| formula | symmetry | functional | remark | result |
|---|---|---|---|---|
| AlTa4Se9 | P3m1 | r2SCAN+D4 | - | magnetic moment per formula unit 0.00 μB |
| KPd4Se2 | Cmmm | r²SCAN | - | total spin moment per formula unit 0.00 μB |
| C26H12Br4FeO2S12 | C2/c | rVV10 | another spin order may be lower | magnetic moment per formula unit 4.91 μB |
| RbAgAu2Te2 | Cmme | r2SCAN+rVV10 | - | net moment 0.00 μB per formula unit |
| Zn2NF | Pna21 | r2SCAN+rVV10 | - | total spin moment 0.00 μB/formula unit |
| TaNbMnRu3 | I4/mmm | AM05 | another spin order may be lower | magnetic moment 4.38 μB/formula unit |
| PbZrO4 | P2/c | GGA-PBEsol | - | magnetic moment per formula unit 0.00 μB |
| BaCdPo2 | Pnma | HSE06+D3 | - | total magnetic moment 0.00 μB per formula unit |
| LiYbAs | P4/nmm | r²SCAN | - | net moment 0.00 μB per formula unit |
| CsCl-type NiMn | - | revPBE | - | net magnetic moment per formula unit 4.48 μB |
| Y3Ge | Pnma | r²SCAN | the magnetic order is undecided | total magnetic moment per formula unit 1.11 μB |
| chalcopyrite CuBSe2 | - | HSE | - | net magnetic moment per formula unit 0.00 μB |